1. C16H18N2O in P-1, no. 2: r2SCAN+rVV10 mean Bader charge (C) 0.16 e, mean Bader charge (H) 0.07 e, mean Bader charge (O) -1.17 e, mean Bader charge (N) -1.32 e
2. Al1 As1 Ga2 P2 in Fmmm, no. 69: r2SCAN-L calculated band gap 0.0 eV
3. AcFe2Cl8 in P-1: HSE06 sizes of the largest moments within atomic spheres (Fe) 3.94 μB, sizes of the largest moments within atomic spheres (Cl) 0.15 μB
4. F5 Hg1 Rb1 in C2/m, no. 12: HSE06 calculated least direct gap 1.35 eV, calculated band gap with spin-orbit coupling 1.36 eV, calculated least direct gap with spin-orbit coupling 1.42 eV